At the r2SCAN level, Na2Cu2ZrS4 (space group C2/m, no. 12) shows an isochoric heat capacity CV at T = 50 K of 62.1 J/(mol K), an isochoric heat capacity CV at T = 100 K of 135.0 J/(mol K), an isochoric heat capacity CV at T = 200 K of 192.6 J/(mol K), an isochoric heat capacity CV at T = 298 K of 208.8 J/(mol K), an isochoric heat capacity CV at T = 600 K of 220.5 J/(mol K) and an isochoric heat capacity CV at T = 1000 K of 223.2 J/(mol K).

At the PBEsol level, Ba4SSe3 (space group P4/mmm, no. 123) shows a Cp(300 K) of 198.64 J/(mol K), a S_298.15 of 354.00 J/(mol K) and a n_avg (long-wavelength limit, mean over directions) of 2.320.